## ordered AlAs0.5Sb0.5 (R3m, #160)
DFT-PBE results
unit cell volume (hexagonal axes, 12 atoms): 321.9 Å³
volume per atom: 26.82 Å³

## AgAlO6Ti2 (C2/m, #12)
DFT-r2SCAN results
cell volume: 1726 Å³
number of atoms in the cell: 160

## Heusler AlCu2Ti
DFT (LDA) results
volume of the conventional unit cell (16 atoms): 204.3 Å³

## IrSiTi (P-6m2, #187)
PET-MAD-S 1.6 (machine-learned potential) results
volume of the unit cell: 43.20 Å³
number of formula units Z: 1

## Al2InP2Sb (I-4m2, #119)
DFT (LDA) results
unit-cell volume (12 atoms): 292.7 Å³
volume per atom: 24.39 Å³

## MoNb2S2Ta (P4mm, #99)
DFT-PBEsol results
volume of the conventional unit cell (Z = 1): 96.72 Å³

## BaSrMg4Ti4O14 (Cm)
DFT-r2SCAN results
cell volume V: 551.2 Å³
number of atoms in the cell: 48

## Be4OSe3 (P-43m, #215)
r²SCAN-L results
volume of the unit cell (8 atoms): 113.3 Å³

## Co4IrNi3 (C2/m, #12)
DFT-PBEsol results
unit-cell volume: 175.8 Å³
number of atoms in the cell: 16

## Br2Cs2I4Sn (Imm2, #44)
DFT-PBE results
volume of the conventional unit cell: 828.6 Å³
number of atoms in the cell: 18

## B3KO9Ti2 (P63/m, #176)
r²SCANh results
conventional cell volume: 360.6 Å³
number of formula units Z: 2

## AlLa2Te6Y (Cmc21, #36)
r²SCAN+rVV10 results
unit cell volume (Z = 4): 1391 Å³

## AgAu3Ba2Zn4 (P-4m2, #115)
DFT-r2SCAN results
volume of the conventional unit cell (Z = 1): 227.0 Å³

## Cu2TaTi (Fm-3m, #225)
EAM (force field) results
unit-cell volume (16 atoms): 231.2 Å³

## Ag8Ge (I4/mmm)
DFT-r2SCAN results
conventional cell volume: 311.5 Å³
number of atoms in the cell: 18

## Nb2O6Sr (P21, #4)
DFT-r2SCAN results
unit cell volume: 248.6 Å³
number of atoms in the cell: 18

## BInP2 (R3m, #160)
PET-OMat-S (machine-learned potential) results
unit cell volume (hexagonal axes): 219.4 Å³
number of atoms in the cell: 12

## Ni3V2 (I4/mmm, #139)
MACE-MPA-0 (machine-learned potential) results
cell volume V: 117.6 Å³
number of atoms in the cell: 10

## Mg2GeZnS4 (P4mm)
PET-OMAD-S (machine-learned potential) results
volume of the conventional unit cell (8 atoms): 139.4 Å³

## Ga2Ge2S5 (P-3m1, #164)
rev-vdW-DF2 results
unit cell volume (9 atoms): 173.9 Å³

## AlCu4Ni (P4/mmm, #123)
SevenNet-l3i5 (machine-learned potential) results
conventional cell volume (Z = 1): 72.59 Å³
volume per atom: 12.10 Å³

## AlHfSe (P4/nmm, #129)
optPBE-vdW results
volume of the conventional unit cell: 118.4 Å³
number of atoms in the cell: 6

## Mo2Nb3W2 (R-3m, #166)
PET-OMat-S (machine-learned potential) results
conventional cell volume (hexagonal axes, 21 atoms): 353.2 Å³

## AsSSbSe2 (Cm, #8)
rev-vdW-DF2 results
volume of the conventional unit cell (30 atoms): 731.7 Å³